First-principles data

* YPt2Ag (space group I4/mmm): r2SCAN meta-GGA number of electrons in occupied 4d states per Y atom 2.1, centre of gravity of the occupied Y 4d states with respect to the Fermi energy -3.17 eV, number of electrons in occupied 5d states per Pt atom 9.1, centre of gravity of the occupied Pt 5d states with respect to the Fermi energy -2.86 eV, number of electrons in occupied 4d states per Ag atom 9.8, centre of gravity of the occupied Ag 4d states with respect to the Fermi energy -4.99 eV
* NbMo2S3Se3 (space group P3m1), +1% uniaxial strain along [1-100]: rev-vdW-DF2 atomic volume 19.6 A^3/atom
* MoMnGa (space group I4mm): r2SCAN meta-GGA number of electrons in occupied 4p states per Ga atom 2.4, centre of gravity of the occupied Ga 4p states with respect to the Fermi energy -3.61 eV
* Cs2SnCd2Te4 (space group C2/m): HSE06 hybrid DFT frequency of the lowest Γ-point optical mode (negative values denote imaginary frequencies) 14.51 cm-1
* EuZn2Sn2 (space group P2_1/m): r2SCAN meta-GGA Eu-site Vzz 2.94 ×10²¹ V/m², asymmetry parameter of the electric field gradient at Eu 0.35, absolute value of eQV_zz/h at the europium nucleus 64.1 MHz, highest nuclear quadrupole resonance frequency of europium 18.8 MHz
* monoclinic Bi2O3(010)/cubic BeSe(110) interface, fit 2: r2SCAN+rVV10 ideal work of separation 0.796 J/m^2, shortest distance across the interface 1.49 Å, interfacial dipole shift -1.65 eV
* AgGeS2 (space group Pmn2_1): r2SCAN meta-GGA DOS at EF 0.21 per eV per atom
* Ti8CN2 (space group C2/m): r2SCAN meta-GGA elastic stiffness C11 325 GPa, elastic stiffness C12 89.0 GPa, elastic stiffness C13 101 GPa, elastic stiffness C22 342 GPa, elastic stiffness C23 102 GPa, elastic stiffness C33 260 GPa
* Zr3TiSn4O12 (space group R-3), N_O: a hydrogen-like model (on r2SCAN+rVV10's band mass) (remark: a hydrogen-like estimate) HSE06 defect acceptor level above the VBM 0.02 eV, HSE06 energy separation between the deepest defect level and the nearest band edge 0.02 eV
* La3Co2Al3 (space group C2/m): r2SCAN meta-GGA average Bader charge of La 1.13 e, average Bader charge of Co -1.76 e, average Bader charge of Al 0.04 e
* CdZn3S3Se (space group P3m1): r2SCAN meta-GGA frequency of the lowest Γ-point optical mode (negative values denote imaginary frequencies) 40.22 cm-1, Tr(κL)/3 at 300 K 10.19 W m-1 K-1, phonon thermal conductivity κph in the plane normal to c at 300 K 11.16 W m-1 K-1, lattice thermal conductivity κL along c at 300 K 8.261 W m-1 K-1, lattice thermal conductivity (κxx + κyy + κzz)/3 at 300 K with one isotope per element 10.65 W m-1 K-1
* Sr3In (space group P4/mmm): r2SCAN meta-GGA bare plasma frequency ωpl 3.32 eV, Fermi velocity vF (rms) 5.29 ×10⁵ m/s, interconnect figure of merit ρλ 24.9 ×10⁻¹⁶ Ω m², minimum plasma energy ħω_p 3.28 eV, plasma frequency along the direction where it is highest 3.41 eV, ρ × λ (best axis) 22.3 ×10⁻¹⁶ Ω m²
* Cu6GeMoS8 (space group P6_3mc): r2SCAN shifted to the HSE06 gap zero-frequency electronic refractive index 2.78, electronic dielectric constant 7.73, RI at 589 nm 3.38, Δn (long-wavelength limit) 0.008, birefringence at a wavelength of 589 nm 0.044, threshold energy for direct absorption of 1 per micrometer 1.93 eV
* NaLuRhSb (space group P-42m): PBE0-1/3 (remark: doubtful: it includes the strain energy of another functional's geometry) relative energy E_rel (reference: F-43m ordering) 170.9 meV per atom
* Ta2Nb2GeSi (space group P4mm): HSE06 hybrid DFT heat of formation -0.47 eV atom⁻¹
* La4RuPt2 (space group Pbam): r2SCAN meta-GGA wavelength of the reflectance dip 440 nm, dip reflectivity R_dip 41 %